Computed values

## cubic Sn3P2 [Pn-3m]
MACE-MPA-0 (machine-learned potential) results
unit cell volume: 283.0 Å³
number of atoms in the cell: 10

## orthorhombic SnCdCs2Br5Cl [Amm2]
MACE-MPA-0 (machine-learned potential) results
unit cell volume (Z = 2): 749.5 Å³